Computed values

We ran r²SCAN on ScTi2Ta (P4/mmm) and found that its mean Bader charge (Sc) is 1.10 e, its mean Bader charge (Ti) is 0.20 e and its mean Bader charge (Ta) is -1.51 e.
We ran r²SCAN on InCo4Dy7Ge12 (P4/m, No. 83) and found that its mean Bader charge (Dy) is 1.52 e, its mean Bader charge (Co) is -0.49 e, its mean Bader charge (In) is -0.48 e and its mean Bader charge (Ge) is -0.68 e.
When ZrLiRbTe3 (P21/m, No. 11) is calculated with r2SCAN+rVV10, the mean Bader charge (Rb) is 0.80 e, the mean Bader charge (Li) is 0.86 e, the mean Bader charge (Zr) is 1.84 e and the mean Bader charge (Te) is -1.17 e.
When CaB2H8 (P42/m, No. 84) is calculated with r²SCAN, the mean Bader charge (Ca) is 1.62 e, the mean Bader charge (B) is 1.78 e and the mean Bader charge (H) is -0.65 e.
When PtRuV2 (C2/m, No. 12) is calculated with r²SCAN, the mean Bader charge (V) is 1.10 e, the mean Bader charge (Ru) is -0.77 e and the mean Bader charge (Pt) is -1.43 e.
When SrPd2Al5 (Immm) is calculated with r²SCAN, the mean Bader charge (Sr) is 1.36 e, the mean Bader charge (Pd) is -3.47 e and the mean Bader charge (Al) is 1.11 e.
We ran r2SCAN+rVV10 on Bi2SrBa2 (Cmc21, No. 36) and found that its mean Bader charge (Ba) is 1.27 e, its mean Bader charge (Sr) is 1.30 e and its mean Bader charge (Bi) is -1.92 e.
When K6BrCl5 (C2/m) is calculated with r2SCAN+rVV10, the mean Bader charge (K) is 0.85 e, the mean Bader charge (Br) is -0.82 e and the mean Bader charge (Cl) is -0.85 e.
We ran r²SCAN on GaPtIrSc (Pmmm, No. 47) and found that its mean Bader charge (Sc) is 1.67 e, its mean Bader charge (Ir) is -1.06 e, its mean Bader charge (Pt) is -1.13 e and its mean Bader charge (Ga) is 0.52 e.
We ran r²SCAN on Y2CoIrSi4 (Amm2) and found that its mean Bader charge (Y) is 1.73 e, its mean Bader charge (Co) is -1.06 e, its mean Bader charge (Ir) is -2.49 e and its mean Bader charge (Si) is 0.02 e.
We ran r2SCAN+U+rVV10 on FeSbO2Cl (P1, No. 1) and found that its mean Bader charge (Fe) is 1.45 e, its mean Bader charge (Sb) is 1.94 e, its mean Bader charge (O) is -1.32 e and its mean Bader charge (Cl) is -0.75 e.
When Ir9FeV2 (P4/mmm, No. 123) is calculated with r²SCAN, the mean Bader charge (V) is 1.41 e, the mean Bader charge (Fe) is 0.92 e and the mean Bader charge (Ir) is -0.42 e.
We ran r²SCAN on Li8N2Se (I41md) and found that its mean Bader charge (Li) is 0.85 e, its mean Bader charge (N) is -2.50 e and its mean Bader charge (Se) is -1.81 e.
We ran r²SCAN on ZnIrMgSr (R3m, No. 160) and found that its mean Bader charge (Sr) is 1.31 e, its mean Bader charge (Mg) is 1.22 e, its mean Bader charge (Ir) is -2.32 e and its mean Bader charge (Zn) is -0.21 e.
When GaAgAt4 (I-4, No. 82) is calculated with r2SCAN+rVV10, the mean Bader charge (Ag) is 0.23 e, the mean Bader charge (Ga) is 0.82 e and the mean Bader charge (At) is -0.26 e.
When Mg3RhGa (Cmcm) is calculated with r²SCAN, the mean Bader charge (Mg) is 1.48 e, the mean Bader charge (Rh) is -3.33 e and the mean Bader charge (Ga) is -1.12 e.